[DFT-PBEsol] Nb3Bi in Pm-3n: density of states within about 0.4 eV of the Fermi level = 0.682 states/eV per atom, highest zone-centre vibration of the computed cell = 220.8 cm⁻¹
[PBEsol+D3(BJ)] TeSe in P212121 (remark: doubtful): density of states within about 0.4 eV of the Fermi level = 0.408 states/eV per atom
[SG4] CdPbAs2 in Amm2: density of states within about 0.4 eV of the Fermi level = 0.268 states/eV per atom
[r²SCAN+D3(BJ)-ATM+SOC] TaPtSi in Pnma, #62, +1.5% biaxial (001) strain at constant perpendicular cell length: density of states within about 0.4 eV of the Fermi level = 0.485 states/eV per atom, energy relative to the unstrained cell = 11.00 meV/atom, mean in-plane stress, positive in tension = 7.554 GPa
[optB88-vdW] MgPd2O3 in Immm, #71: density of states within about 0.4 eV of the Fermi level = 0.481 states/eV per atom
[DFT-r2SCAN] TaNb2WSe8 in Imm2, #44 (remark: doubtful: the cell's symmetry or starting geometry may have kept it from a lower structure): density of states within about 0.4 eV of the Fermi level = 0.566 states/eV per atom
[v2-sregTM] Ta2CrFe in P4/mmm, #123: density of states within about 0.4 eV of the Fermi level = 0.699 states/eV per atom, spin polarisation near the Fermi level = 28.53 %, largest spin moment on one atom = 0.776 μB
[DFT-HSE06] MgZr3N in Cmcm, #63, neutral zirconium-on-magnesium antisite defect, 30 atoms per supercell: density of states within about 0.4 eV of the Fermi level = 0.466 states/eV per atom
[DFT-PBEsol] MgGa5 in R32, #155, substitutional calcium on the magnesium site, Ca doping level: 12.5%: density of states within about 0.4 eV of the Fermi level = 0.366 states/eV per atom
[TM] PdNi5Te6Se2 in R3m, #160: density of states within about 0.4 eV of the Fermi level = 0.614 states/eV per atom
[DFT-r2SCAN] Zr2ZnPd8Ag in Cm, close pair: density of states within about 0.4 eV of the Fermi level = 0.242 states/eV per atom
[DFT-PBEsol] Hf4NiGa in P4/mcc, #124: density of states within about 0.4 eV of the Fermi level = 1.126 states/eV per atom
[MS-PBEl] Au4In7Sn in P-43m (remark: doubtful): density of states within about 0.4 eV of the Fermi level = 0.313 states/eV per atom
[MGGAC] Rh2Te in P31m, #157, neutral vacant tellurium site (site 2 of 2), 27 atoms per supercell: density of states within about 0.4 eV of the Fermi level = 0.758 states/eV per atom
[DFT-PBEsol] Ti2SiAs3 in P-4m2, #115, substitutional tantalum on the titanium site, 1 of 8 replaced: density of states within about 0.4 eV of the Fermi level = 0.328 states/eV per atom
[DFT-r2SCAN] Ta4WC2N3 in Cm, #8, neutral vacant nitrogen site (site 2 of 3), 30 atoms per supercell: density of states within about 0.4 eV of the Fermi level = 0.303 states/eV per atom
[HSE12s] MgY6Ru5 in C2/m, #12, substitutional palladium on the ruthenium site (site 3 of 3), 1 of 10 replaced: density of states within about 0.4 eV of the Fermi level = 0.436 states/eV per atom
[HISS] W in Pm-3n: density of states within about 0.4 eV of the Fermi level = 0.230 states/eV per atom
[DFT-r2SCAN] CrPd9Ag2 in P4/mmm, Li substituting for Pd (site 1 of 4), 1 in 18 (remark: not the ground state): density of states within about 0.4 eV of the Fermi level = 0.900 states/eV per atom, spin polarisation near the Fermi level = 25.30 %, net spin moment of the cell = 5.695 μB, largest spin moment on one atom = 3.324 μB
[DFT-HSE06] Hf6RuAl2 in P-62m, #189, neutral vacant hafnium site (13-fold site), 27 atoms per supercell: density of states within about 0.4 eV of the Fermi level = 0.702 states/eV per atom
[DFT-r2SCAN] Rb2CrF6 in Fm-3m, #225, neutral vacant fluorine site, 36 atoms per supercell: density of states within about 0.4 eV of the Fermi level = 0.197 states/eV per atom, spin polarisation near the Fermi level = 100 %, net spin moment of the cell = 9 μB, largest spin moment on one atom = 2.164 μB
[DFT-r2SCAN] W4ReMo3Sn4 in Amm2, -0.75% biaxial strain in the (100) plane: density of states within about 0.4 eV of the Fermi level = 0.394 states/eV per atom, energy relative to the unstrained cell = 2.304 meV/atom, mean in-plane stress, positive in tension = -2.723 GPa
[DFT (LDA)] Ba2CuZn4Ge3 in P-4m2, #115: density of states within about 0.4 eV of the Fermi level = 0.347 states/eV per atom
[N12] Pt3AgAu in P1, #1: density of states within about 0.4 eV of the Fermi level = 0.901 states/eV per atom
[r²SCAN+D3(BJ)] Pt3Te8 in R-3, #148, neutral hydrogen interstitial, 33 atoms per supercell: density of states within about 0.4 eV of the Fermi level = 0.424 states/eV per atom
[DFT-PBEsol] Ir2Co3 in P-6m2, #187, substitutional nickel on the iridium site (site 1 of 2), Ni doping level: 8.33%: density of states within about 0.4 eV of the Fermi level = 1.227 states/eV per atom, spin polarisation near the Fermi level = -6.48 %, net spin moment of the cell = 30.7 μB, largest spin moment on one atom = 1.743 μB
[r²SCAN+rVV10] Tl2VF6 in Fm-3m, #225, neutral fluorine self-interstitial, 36 atoms per supercell (remark: doubtful: the run may have ended in a false, metastable or unconverged electronic or spin state): density of states within about 0.4 eV of the Fermi level = 0.320 states/eV per atom
[DFT-r2SCAN] SrLaAgZn in Pm, Pm order with 50% unlike pairs: density of states within about 0.4 eV of the Fermi level = 0.869 states/eV per atom, energy relative to the Amm2 order = -3.842 meV/atom
[DFT-r2SCAN] Nb3GaC in Cmcm, #63: density of states within about 0.4 eV of the Fermi level = 0.419 states/eV per atom
[vdW-DF-cx] HfV2PtS8 in C2/m: density of states within about 0.4 eV of the Fermi level = 0.452 states/eV per atom, spin polarisation near the Fermi level = 50.17 %, largest spin moment on one atom = 0.953 μB
[DFT-r2SCAN] Sr2Au4InSi3 in P-4m2, neutral Au vacancy (site 1 of 3), 30-atom cell: density of states within about 0.4 eV of the Fermi level = 0.382 states/eV per atom
[vdW-DF3-opt2] ScGeTe4 in Cmc21, #36, at 1.5 gigapascals: density of states within about 0.4 eV of the Fermi level = 0.432 states/eV per atom